Computed values

With r2SCAN+rVV10, we obtain for Mn4FeCoAl2 [No. 115] a conventional cell volume of 101.6 Å³ and a number of atoms in the cell of 8.
With r2SCAN+D3(BJ), we obtain for AlBNP [R3m] a conventional cell volume (hexagonal axes, Z = 3) of 136.0 Å³.
With r2SCAN, we obtain for Bi4Ru3IrO14 [No. 166] a conventional cell volume (hexagonal axes) of 825.7 Å³ and a number of atoms in the cell of 66.
Calculations on In2Al2SbAs3 [No. 115] with r2SCAN yield a conventional cell volume of 215.9 Å³ and a number of formula units Z of 1.
With r2SCAN+rVV10, we obtain for chalcopyrite CdSiAs2 a conventional cell volume (Z = 4) of 378.7 Å³ and a volume per atom of 23.67 Å³.
With r2SCAN+rVV10, we obtain for K2Mg2(CO3)3 [No. 155] a conventional cell volume (hexagonal axes) of 529.0 Å³, a number of formula units Z of 3 and a volume per atom of 11.02 Å³.
Calculations on La2Ag4MgIn [No. 123] with r2SCAN yield a conventional cell volume (Z = 1) of 188.2 Å³.
With HISS, we obtain for CsRb2K3TeS2Se3 [No. 1] a conventional cell volume (12 atoms) of 458.5 Å³.
With PBEsol, we obtain for BaInGa2Ge [No. 44] a conventional cell volume (Z = 2) of 239.5 Å³ and a volume per atom of 23.95 Å³.
Calculations on Hg4SeTe3 [No. 115] with Stillinger-Weber (force field) yield a conventional cell volume of 258.0 Å³, a number of formula units Z of 1 and a volume per atom of 32.25 Å³.
With r2SCAN+D3(BJ), we obtain for TeS2 [No. 5] a conventional cell volume of 163.0 Å³ and a number of atoms in the cell of 6.
With r2SCAN, we obtain for In4HgTe3 [No. 47] a conventional cell volume (Z = 1) of 241.9 Å³.